Compound, Space group, Functional, Result
orthorhombic PbO, -, DFT-r2SCAN, explicit (electron-phonon) part of the temperature derivative of the energy gap at room temperature -0.60 meV/K; explicit (electron-phonon) part of the zero-point shift of E_g -283 meV; fixed-lattice el-ph ΔE_g(300 K) including ZPR -398 meV
tetragonal PbTiO3, -, DFT-r2SCAN, explicit (electron-phonon) part of the temperature derivative of the energy gap at room temperature -0.40 meV/K; explicit (electron-phonon) part of the zero-point shift of E_g -284 meV; fixed-lattice el-ph ΔE_g(300 K) including ZPR -361 meV
Al2SbAs, "I-42d, tetragonal", DFT-r2SCAN, thermal-expansion term (dE_g/dT)_TE at room temperature 0.04 meV/K; lattice expansion contribution to the zero-point renormalization of the band gap 9 meV; implicit (lattice dilation) shift of E_g at room temperature from its static-lattice value 16 meV
tarbuttite (Zn2(PO4)(OH)), -, DFT-r2SCAN, rate of change of band-gap energy with temperature at room temperature -0.89 meV/K; zero-point renormalisation (ZPR) of E_g -577 meV; vibrational correction to the energy gap at room temperature including zero-point motion -731 meV; change in band gap from 0 to 300 K -154 meV; Tr(ε_∞)/3 2.90